DFT results

With PET-MAD-S 1.6 (machine-learned potential), we obtain for RbZn4P2Bi (space group R-3m) a formation energy per atom of -0.28 eV per atom.
Calculations on RbGeH$_{2}$ (space group No. 5) with r2SCAN+rVV10 yield a formation energy per atom of -0.19 eV per atom.